First-principles data

r2SCAN+rVV10 predicts that GaSeCl (space group Pmn2₁, orthorhombic) has a mean Bader charge on gallium atoms of 1.23 e, a mean Bader charge on selenium atoms of -0.65 e and a mean Bader charge on chlorine atoms of -0.58 e.

r2SCAN+rVV10 gives ordered MoSe₀.₅S₁.₅ (space group P3m1, trigonal) an ω_max of 467 cm-1, a ⟨ωph⟩ of 272 cm-1, an equivalent Debye temperature for the first phonon frequency moment of 522 K, a maximum phonon gap of 7 cm-1, a ZPVE of 50.6 meV/atom and a cv at 298 K of 0.349 J g⁻¹ K⁻¹.

DFT (r2SCAN) gives Na₅Nd₄Si₄O₁₆F (space group I4̄, tetragonal) a stiffness coefficient c16 of 0.6 GPa.

r2SCAN+rVV10 predicts that TiV₂Te₆ (space group C2/m, monoclinic) has a stiffness coefficient c44 of 18.1 GPa, a stiffness coefficient c55 of 14.6 GPa, a stiffness coefficient c66 of 21.4 GPa, a stiffness coefficient c15 of 1.6 GPa, a stiffness coefficient c25 of 5.9 GPa and a stiffness coefficient c35 of 8.7 GPa.

r2SCAN + spin-orbit coupling predicts that RbGaThBr₆ (space group P3̄1c, trigonal) has a valence-band spin splitting Δv of 0.00 meV, a spin-splitting coefficient αVB of 0.00 eV Å, a SOC-induced conduction-band spin splitting of 0.00 meV and a spin-splitting parameter α of the conduction band of 0.00 eV Å.

PBE0-1/3 gives Cs2SnBrCl3I2 (space group Aem2) (remark: doubtful: it includes the strain energy of another functional's geometry) a configurational energy (Fmm2 ordering taken as zero) of 4.749 meV/atom.

DFT (r2SCAN) predicts that Rb5SbO5 (space group C2/c) has an enthalpy of formation of -1.56 eV atom⁻¹.

hybrid DFT (HSE06) predicts that Ba on Hf's site next to N on O's site in monoclinic HfO2 (space group P21/c) (remark: the host may rearrange around Ba_Hf(0)) has a pair binding energy (Ba_Hf⁰ + N_O²⁺ → (Ba_Hf-N_O)²⁺, positive means attraction) of 3.09 eV.

r2SCAN+rVV10 gives Ba₂YGaS₅ (space group Cmc2₁, orthorhombic) a stiffness coefficient c11 of 104 GPa, a stiffness coefficient c12 of 29.3 GPa, a stiffness coefficient c13 of 33.8 GPa, a stiffness coefficient c22 of 62.2 GPa, a stiffness coefficient c23 of 37.2 GPa and a stiffness coefficient c33 of 64.8 GPa.

DFT (r2SCAN) predicts that a sheet of WReSeS3 (remark: doubtful) has a workfunction of 4.25 eV.

DFT (r2SCAN) gives tetragonal Mn₃Ge (space group I4/mmm, tetragonal) a stiffness coefficient c11 of 216 GPa, a stiffness coefficient c12 of 110 GPa, a stiffness coefficient c13 of 75.3 GPa, a stiffness coefficient c33 of 167 GPa, a stiffness coefficient c44 of 98.2 GPa and a stiffness coefficient c66 of 136 GPa.

HSE06 + spin-orbit coupling predicts that BaAu₂SiSe₃S (space group P1, triclinic) has a Seebeck coefficient α (undoped, direction of maximum σ, T = 900 K) of 75 μV K⁻¹, a thermopower S at 900 K (undoped, direction of second-highest electrical conductivity) of -530 μV K⁻¹ and a thermoelectric power of the undoped crystal along its least conducting principal axis at 900 K of -102 μV K⁻¹.